At the r2SCAN+rVV10 level, orthorhombic Hg$_{2}$TeO$_{5}$ (Pna2$_{1}$) shows a bulk modulus B of 97 GPa.